First-principles data

LiSbTe$_{2}$ (R$\bar{3}$m); r2SCAN+rVV10; cell volume V (hexagonal axes): 337.1 Å³; number of formula units Z: 3
AuFrSe (Cmcm); LDA; cell volume V (12 atoms): 452.7 Å³